* Ba2Pt4CuGe3 (P-4m2): r²SCAN nearest neighbours (Pt–Ge) 2.56 Å, nearest neighbours (Pt–Cu) 2.58 Å, nearest neighbours (Ba–Cu) 3.35 Å
* TaFeSi (Pnma): r2SCAN+rVV10 energy of formation -0.54 eV per atom
* cubic IrNaCs2Cl6 (No. 225): r²SCAN energy of formation -1.65 eV per atom
* tetragonal Bi4PdRh3Ba2 (No. 115): r2SCAN+rVV10 permittivity at 633 nm (ε1) -3.5, permittivity at 633 nm (ε2) 9.6
* rhombohedral CaSnC2O6 (No. 148): r²SCAN (remark: has imaginary modes) most imaginary phonon frequency -97 cm-1, highest phonon frequency 1520 cm-1, highest longitudinal phonon frequency at gamma 1520 cm-1
* tetragonal Zn2CdMgS4 (No. 121): r²SCAN distance to the next valence band 0.00 eV
* orthorhombic AuCsS (No. 63), T = 300 K: r2SCAN+rVV10 lattice thermal conductivity within one 100 nm grain (a) 1.2 W/(m K), lattice thermal conductivity within one 100 nm grain (b) 0.57 W/(m K), lattice thermal conductivity within one 100 nm grain (c) 1.3 W/(m K)
* tetragonal Al12Ga3Zn (No. 123): r²SCAN energy of formation 0.05 eV per atom
* monoclinic C12H9FOS2 (No. 4): r2SCAN+rVV10 electron density of states mass 6.3 m_e, effective density of conduction states at 300 K 3.9e+20 per cm³, distance to the next conduction band 0.00 eV, hole mass 11 m_e, hole density of states mass 8.5 m_e, effective density of valence states at 300 K 6.2e+20 per cm³
* monoclinic TlKSiSeS2 (No. 12): r2SCAN+rVV10 electrons per atom (filled shells, K 3p) 6.0, band centre from the valence band top (filled shells, K 3p) -13.51 eV, electrons per atom (filled shells, Tl 6s) 1.9, band centre from the valence band top (filled shells, Tl 6s) -4.04 eV, electrons per atom (filled shells, Tl 6p) 1.0, electrons per atom (filled shells, Si 3p) 2.2
* Sr6Pt2Ag (P-31m): r²SCAN reflectance (450 nm) 35 %, reflectance (550 nm) 66 %, reflectance (633 nm) 65 %, reflectance (650 nm) 64 %
* monoclinic AuNi3 (No. 12): MACE-MPA-0 (machine-learned potential) bulk modulus 166 GPa